| Crystal | Symmetry | Case | Functional | Remark | Result |
|---|---|---|---|---|---|
| monoclinic Ba5SrTe6 | C2/m | - | r²SCAN+rVV10 | - | shear modulus of elasticity 19.2 GPa; modulus of elasticity 48.2 GPa; Poisson ratio (ν) 0.26; density 5.06 g cm⁻³; K 33.0 GPa; universal anisotropy index A^U 1.5 |
| cubic BaGd2O4 | Fd-3m | (111) slab, outermost layer a half layer of Gd, subsurface Ba, from the bulk band edges | r2SCAN meta-GGA | - | VBM depth below vacuum 2.0 eV |
| rhombohedral CsPb2PuO6 | R3 | - | r²SCAN+U | - | principal component of the electric field gradient at the cesium site 11.2 ×10²¹ V/m²; (Vxx − Vyy)/Vzz at the Cs site 0.00; Cs NQCC (absolute value) 0.933 MHz; highest pure quadrupole resonance frequency of cesium 0.200 MHz |
| trigonal YRhTeO6 | P-31c | - | r2SCAN meta-GGA | - | incompressibility 164 GPa |
| monoclinic Na3InPa2Te6 | C2/m | - | r²SCAN+rVV10 | - | effective electron mass at 4° to the ab-plane normal 5.5 m₀; me* along b 6.2 m₀; me* at 4° from a 33 m₀ |
| CaTi2O5 | Pbam | - | r2SCAN meta-GGA | - | maximum phonon wavenumber 848 cm⁻¹; average phonon frequency 377 cm⁻¹; Debye temperature θD from the average phonon frequency 723 K; largest frequency gap in the phonon band structure 9 cm⁻¹; vibrational zero-point energy 70.1 meV per atom; constant-volume specific heat capacity at 298 K 0.693 J/g·K |
| orthorhombic Li6Au | Cmcm | (111) slab | GGA-PBEsol | - | work function 3.1 eV |
| monoclinic Cs8KYZr3Sb8 | C2 | - | HSE06 hybrid DFT | - | theoretical direct band gap 1.06 eV; bandgap calculated with spin–orbit coupling (SOC) 1.04 eV |
| Ba2MgAs2 | Cmc21 | - | r²SCAN+rVV10 | - | hole effective mass along [100] 0.36 m₀; m*h,b 1.2 m₀; hole effective mass along the c axis 1.4 m₀ |
| CrCoGe | Pnma | - | r2SCAN meta-GGA | - | electron effective mass along the c axis 2.6 m₀; me* along b 3.3 m₀; effective mass of electrons along the crystallographic a axis 7.6 m₀ |
| cubic Ca3Cr2Si3O12 | Ia-3d | - | PBE+D3 | - | theoretical bandgap energy 2.3 eV |
| CuAlS2 (101) grown on CuGaS2 (101), coincidence cell 3 | - | - | r²SCAN+rVV10 with dielectric-dependent hybrid r²SCAN band edges | this method missed its lab check | VBM of CuAlS2 relative to CuGaS2 -0.42 eV; CBM of CuAlS2 relative to CuGaS2 0.73 eV |
| orthorhombic Y3Ti2Al9 | Immm | - | r2SCAN meta-GGA | - | incompressibility 87 GPa |
| Ta2Se3 | P21/m | +1.5% uniaxial strain along [100] | TPSS | - | electronic DOS in a window of about ±0.2 eV centered on the Fermi energy 0.418 states/eV per atom |
| triclinic Er2(SeO3)3 | P-1 | - | r2SCAN meta-GGA | - | Er 5d electron count per atom (filled states) 1.2; centroid of the occupied Er 5d PDOS (E_VBM = 0) -3.28 eV; Se 4p electron count per atom (filled states) 2.1; centroid of the occupied Se 4p PDOS (E_VBM = 0) -4.72 eV; O 2p electron count per atom (filled states) 4.9; centroid of the occupied O 2p PDOS (E_VBM = 0) -2.52 eV |
| cubic Ca6Si2O | Fm-3m | electrons in the conduction band | HSE06+SOC | - | maximum S²σ/τ at 300 K 4.9 ×10¹⁰ W/(m K² s); maximum S²σ/τ at 600 K 15 ×10¹⁰ W/(m K² s); maximum S²σ/τ at 900 K 34 ×10¹⁰ W/(m K² s) |